According to hybrid DFT (HSE06), Ca$_2$MgNBi [P4/mmm, no. 123] has a cell volume (5 atoms) of 106.4 Å³.
At the DFT (PBEsol) level, In$_3$Ga$_2$N$_4$As [Imm2, no. 44] shows a cell volume of 313.7 Å³ and a number of atoms in the cell of 20.